Calculated properties

compound  space group  case  method  remark  result
beta-tin tungstate(1 0 0)  -  O termination above O  r²SCAN  -  surface energy 0.3 J/m2
tetragonal Fe$_{5}$SiB$_{2}$(1 1 4)  I4/mcm  -  r²SCAN  -  surface energy 2.5 J/m2
tetragonal BSi$_{2}$P  I$\bar{4}$2d  under 2 GPa  PET-MAD-S 1.6 (machine-learned potential)  without LO-TO splitting  highest zone-center phonon frequency 763 cm-1
monoclinic RbFeSe$_{2}$  C2/c  -  r2SCAN+rVV10  -  energy above hull 0.0 meV/atom; cohesive energy 3.72 eV/atom; density 4.28 g/cm³
Ta2Al3  C2/m  -  r²SCAN  -  plasma frequency 4.07 eV; rms Fermi velocity 5.15 ×10⁵ m/s; resistivity times mean free path 16.4 ×10⁻¹⁶ Ω m²; lowest plasma frequency 3.06 eV; highest plasma frequency 4.57 eV; resistivity times mean free path along best axis 13.4 ×10⁻¹⁶ Ω m²
monoclinic KMg$_{2}$MoF$_{8}$  C2/m  -  r2SCAN+U  -  nearest neighbours (Mg–F) 1.93 Å; nearest neighbours (Mo–F) 2.05 Å; nearest neighbours (K–F) 2.56 Å
orthorhombic PdGe$_{2}$  Cmce  -  r²SCAN  -  mean Bader charge (Pd) -0.51 e; mean Bader charge (Ge) 0.25 e
Ta2Co2AlSb  I-42d  -  r²SCAN  -  electronic permittivity 19.5; ionic permittivity 10.2; refractive index 4.42; birefringence 0.011; reflectance below the gap 0.398; electronic polarisability 20.2 Å³ per formula unit
monoclinic LuMnF$_{5}$  C2/c  -  r2SCAN+U  -  energy above hull 108 meV/atom; density 4.95 g/cm³
Y2Ti2O5S2  I4/mmm  at 300 K  r²SCAN  -  median speed (heat carriers along the best direction) 3.0 km/s; median lifetime (heat carriers along the best direction) 5.9 ps
rhombohedral CaHfO$_{3}$ (calcium hafnate)  R$\bar{3}$  temp. 300 K  r²SCAN  -  cubic forces at classical thermal displacements percent of harmonic 14; four phonon percent of heat carrying phonons scattering 3; tunnelling percent of conductivity 3
monoclinic TiRhAu  C2/c  -  HSE  -  formation energy -0.6 eV/atom
cubic Mg$_{3}$GaN  Pm$\bar{3}$m  -  r²SCAN  -  bulk modulus 81 GPa
monoclinic RhBi$_{2}$  C2/m  -  r2SCAN+rVV10  -  mean Bader basin volume (Rh) 18.7 Å³; mean Bader basin volume (Bi) 28.1 Å³
cubic La$_{4}$PtIn  F$\bar{4}$3m  -  r²SCAN  -  electrons outside the atoms per formula unit 0.04
I-43d Cu15Si4(110) on C2/c CaAl4O7(11-1)  -  -  r2SCAN+rVV10  -  shortest distance across 1.94 Å; interface dipole -0.887 eV
cubic Na$_{6}$MnCl$_{8}$  Fm$\bar{3}$m  -  r2SCAN+U  -  mean Bader basin volume (Na) 9.2 Å³; mean Bader basin volume (Mn) 11.4 Å³; mean Bader basin volume (Cl) 34.4 Å³
orthorhombic Fe$_{5}$CoGa$_{2}$  Pbam  -  r²SCAN  -  volume 12 Å³/atom
hexagonal LaZnAl$_{11}$O$_{19}$  P6$_{3}$mc  temp. 600 K  r²SCAN  -  frequency below which heat is carried in 100 nm grains (50%) 142 cm-1; frequency below which heat is carried in 100 nm grains (90%) 370 cm-1
KVHSe2O7  P21/m  -  r2SCAN+U  -  electrons per atom (filled shells, K 3p) 6.0; band centre from the valence band top (filled shells, K 3p) -12.11 eV; electrons per atom (filled shells, V 3d) 3.0; band centre from the valence band top (filled shells, V 3d) -3.13 eV; electrons per atom (filled shells, H 1s) 0.3; band centre from the valence band top (filled shells, H 1s) -7.66 eV
orthorhombic CuZn$_{4}$Al  Fmmm  -  r²SCAN  -  colour CIELAB (L*) 90; colour CIELAB (a*) -1; colour CIELAB (b*) 0.00; colour CIELAB (C*) 1
tetragonal LiZrNiIn  P4$_{2}$22  -  GGA-PBEsol  -  longitudinal speed of sound in a polycrystal 4.570 km/s; transverse speed of sound in a polycrystal 2.403 km/s; elastic Debye temperature 315.8 K
Zr2Ge  -  (100) film, about 10 Å thick  AM05  -  density of states within about 0.2 eV of the Fermi level 1.077 states/eV per atom
DyFe6GaGe5  P-6m2, #187  -  r²SCAN  4f levels left out  calculated band gap 0.0 eV